{"formula": "rhombohedral Au6Co8Sn13Zr13", "sg": "#146", "xc": "r2SCAN meta-GGA", "total spin moment [μB per formula unit]": 0.00}
{"formula": "monoclinic Cu5FO4", "sg": "#13", "xc": "r2SCAN meta-GGA", "total spin moment [μB per formula unit]": 0.00}
{"formula": "Na3EuBi2S6", "sg": "C2/m", "xc": "HSE12s", "remark": "another spin order may be lower", "total spin moment [μB per formula unit]": 6.0}
{"formula": "triclinic AsFeSiTe", "sg": "#1", "xc": "r2SCAN meta-GGA", "total spin moment [μB per formula unit]": 0.00}
{"formula": "NaTa6Ni30Cu6Te6", "sg": "Cmmm", "xc": "r²SCAN+rVV10", "total spin moment [μB per formula unit]": 0.00}
{"formula": "Li3P", "sg": "R-3m", "xc": "LAK", "total spin moment [μB per formula unit]": 0.00}
{"formula": "monoclinic Br2Se2Ta", "sg": "#12", "xc": "r²SCAN+rVV10", "total spin moment [μB per formula unit]": 0.00}
{"formula": "orthorhombic Ba2MoO6Zn", "sg": "#26", "xc": "r2SCAN meta-GGA", "total spin moment [μB per formula unit]": 0.00}